Simulation summary

At the r2SCAN meta-GGA level, the Ca-Lu-Rh-In compound CaLuRh2In2 in P21/m, monoclinic shows a volume of the unit cell (12 atoms) of 252.2 Å³.